Computed values

When K2Be2O3 (space group P2_1/c) is calculated with DFT-r2SCAN, the energy above hull is 13 meV/atom, the cohesive energy is 4.85 eV/atom and the density is 2.58 g/cm³. We ran r2SCAN+U on Ba2CrO4 (space group P21/m) and found that its energy above hull is 76 meV/atom and its density is 5.40 g/cm³. We ran r2SCAN+rVV10 on C12H11NO2 (space group P-1) and found that its energy above hull is 225 meV/atom, its cohesive energy is 5.08 eV/atom and its density is 1.38 g/cm³. We ran DFT-r2SCAN on BaSnRuO6 (space group P-31c) and found that its energy above hull is 86 meV/atom, its cohesive energy is 4.93 eV/atom, its density is 5.36 g/cm³ and its formation energy with spin-orbit coupling is -1.745 eV/atom. We ran DFT-r2SCAN on Li2MoSiN4 (space group I-4) and found that its energy above hull is 70 meV/atom, its cohesive energy is 4.96 eV/atom and its density is 3.56 g/cm³. When K3LiTe2 (space group Ibam) is calculated with r2SCAN+rVV10, the energy above hull is 54 meV/atom, the cohesive energy is 2.74 eV/atom, the density is 2.87 g/cm³ and the formation energy with spin-orbit coupling is -1.172 eV/atom. We ran r2SCAN+rVV10 on RbMg4As2P (space group P4/mmm) and found that its energy above hull is 26 meV/atom, its cohesive energy is 3.02 eV/atom and its density is 3.02 g/cm³. We ran r2SCAN+rVV10 on AgMg2AlSe4 (space group I-42m) and found that its energy above hull is 10 meV/atom, its cohesive energy is 3.75 eV/atom and its density is 4.12 g/cm³. When CsSrCuBr4 (space group P2_1/m) is calculated with r2SCAN+rVV10, the energy above hull is 15 meV/atom, the cohesive energy is 3.56 eV/atom and the density is 4.47 g/cm³. When CaAuP (space group Pnma) is calculated with DFT-r2SCAN, the energy above hull is 104 meV/atom, the cohesive energy is 3.87 eV/atom, the density is 6.47 g/cm³ and the formation energy with spin-orbit coupling is -0.910 eV/atom. We ran DFT-r2SCAN on Ba(O2)3 (space group C2/c) and found that its energy above hull is 76 meV/atom, its cohesive energy is 3.56 eV/atom and its density is 3.40 g/cm³. When LiSc(BH4)4 (space group Ccc2) is calculated with DFT-r2SCAN, the energy above hull is 6 meV/atom, the cohesive energy is 3.37 eV/atom and the density is 0.89 g/cm³.